Formula & Symmetry & Case & Functional & Remark & Result \\
\hline
monoclinic Ca$_{3}$Au$_{4}$P$_{2}$ & #12 & - & r2SCAN & - & Ca 3d contribution to N(E$_{F}$) in states per eV per Ca atom 0.13; Au 5d contribution to N(E$_{F}$) in states per eV per Au atom 0.053; P 3p contribution to N(E$_{F}$) in states per eV per P atom 0.20 \\
tetragonal CdSnSe$_{2}$ & #123 & - & SevenNet-0 (machine-learned potential) & without LO-TO splitting & highest optical phonon frequency at Γ 91 cm^-1 \\
V$_{1.875}$Ru$_{0.125}$O$_{5}$ & #59 & random-alloy phase & HSE06 & - & calculated energy gap 2.00 eV \\
orthorhombic TiTe$_{5}$ & #63 & - & r2SCAN+rVV10 & - & Te–Te nearest-neighbor distance 2.71 Å; nearest-neighbour bond length d(Ti–Te) 2.87 Å \\
orthorhombic In$_{2}$AlN$_{3}$ & #36 & - & r2SCAN & - & V/N 13.6 Å3/atom \\
rhombohedral CdBe$_{4}$SSe$_{4}$ & #160 & - & PET-OMat-S (machine-learned potential) & - & wavenumber of the lowest-lying optical phonon at the Brillouin zone centre (negative if imaginary) 37.30 cm^-1 \\
monoclinic Ca$_{3}$Zn$_{2}$In$_{4}$ & #12 & - & r2SCAN & - & calculated energy gap 0.00 eV \\
Ba3Sc2O5S & P4/mmm & electrons & HSE06 + spin-orbit coupling & - & (PF/τ)_max (300 K, abs(S) ≥ 100 μV/K) 3.6 ×10¹⁰ W/(m K² s) \\